Computed values

- CaLa2MgFe in #123: DFT (r2SCAN) largest spin moment within a sphere 1.68 μB